CeNiC₂ (Amm2, #38) was studied in r2SCAN+D4, where its volume of the unit cell equals 104.5 Å³, its number of formula units Z equals 2 and its volume per atom equals 13.06 Å³. Ag2FeAlO4 (P-3m1) was studied in r2SCAN+U, where its volume of the unit cell equals 93.68 Å³, its number of atoms in the cell equals 8 and its volume per atom equals 11.71 Å³. Within PBE, BePdF₆ (R3̄, #148) is found to have a volume of the unit cell (hexagonal axes) of 255.5 Å³, a number of formula units Z of 3 and a volume per atom of 10.64 Å³. Zn₂SnSeS₃ (Cm, #8) was studied in HSE06, where its volume of the unit cell equals 327.1 Å³ and its number of atoms in the cell equals 14. Within r²SCAN, Ti2CrRuN4 (P-6m2) is found to have a volume of the unit cell (Z = 1) of 74.61 Å³. V₈Al (Immm, #71) was studied in r²SCAN, where its volume of the unit cell equals 244.1 Å³, its number of formula units Z equals 2 and its volume per atom equals 13.56 Å³. Within PBE, CaCu₂Si₂ (I4/mmm, #139) is found to have a volume of the unit cell of 163.9 Å³ and a number of formula units Z of 2. cubic silver oxide (Pn3̄m, #224) was studied in r²SCAN, where its volume of the unit cell equals 107.4 Å³ and its number of formula units Z equals 2. Within PBEsol, W₈Os₂C₇ (R3̄m, #166) is found to have a volume of the unit cell (hexagonal axes) of 563.0 Å³, a number of formula units Z of 3 and a volume per atom of 11.04 Å³. Within r2SCAN+rVV10, Bi2As (C2/m) is found to have a volume of the unit cell of 370.1 Å³ and a number of formula units Z of 4. Within r²SCAN, LiCaAlH₆ (P3̄1c, #163) is found to have a volume of the unit cell of 185.9 Å³ and a number of formula units Z of 2. Si2Ge3C3 (Cm) was studied in PET-OMAD-S+D3(BJ) (machine-learned potential), where its volume of the unit cell equals 212.7 Å³, its number of formula units Z equals 2 and its volume per atom equals 13.29 Å³. Within SevenNet-l3i5 (machine-learned potential), Ti₂NbAl₃ (P3̄m1, #164) is found to have a volume of the unit cell of 98.52 Å³, a number of formula units Z of 1 and a volume per atom of 16.42 Å³. ScAl₃O₆ (P1̄, #2) was studied in r²SCAN, where its volume of the unit cell equals 377.6 Å³ and its number of formula units Z equals 4. Cs₂HgCl₂F₂ (I4/mmm, #139) was studied in r2SCAN+rVV10, where its volume of the unit cell (Z = 2) equals 374.4 Å³. La₂Cd₆SiGe (Amm2, #38) was studied in HISS, where its volume of the unit cell equals 472.2 Å³, its number of atoms in the cell equals 20 and its volume per atom equals 23.61 Å³. Within PBEsol, MnCoSn₂ (P2/m, #10) is found to have a volume of the unit cell (12 atoms) of 207.3 Å³ and a volume per atom of 17.27 Å³. Within PET-MAD-S 1.6 (machine-learned potential), Ba₃ZrTi₂O₉ (P4/mmm, #123) is found to have a volume of the unit cell (Z = 1) of 202.1 Å³. TiCu₂Ga₃ (Cmmm, #65) was studied in r²SCAN, where its volume of the unit cell (Z = 2) equals 168.1 Å³. Within MACE-MPA-0 (machine-learned potential), IrAgCu2Co4 (P3m1) is found to have a volume of the unit cell (Z = 1) of 107.4 Å³. Within r²SCAN, AcMn₂As₂ (I4/mmm, #139) is found to have a volume of the unit cell (Z = 2) of 216.4 Å³. Within r²SCAN, Sn₃Sb₂Se₆ (Pnma, #62) is found to have a volume of the unit cell of 1261 Å³, a number of atoms in the cell of 44 and a volume per atom of 28.67 Å³. Within SevenNet-0 (machine-learned potential), SrPtGe₃ (I4mm, #107) is found to have a volume of the unit cell (10 atoms) of 212.5 Å³ and a volume per atom of 21.25 Å³. chalcopyrite copper gallium telluride was studied in HSE12s, where its volume of the unit cell (16 atoms) equals 444.4 Å³.